## Br5Ca5Ga (space group C2/m, no. 12)
r²SCAN+rVV10 results
electron density of states mass: 0.56 m_e
effective density of conduction states at 300 K: 1.1e+19 per cm³
distance to the next conduction band: 0.07 eV
hole mass: 1.5 m_e
hole density of states mass: 2.7 m_e
effective density of valence states at 300 K: 1.1e+20 per cm³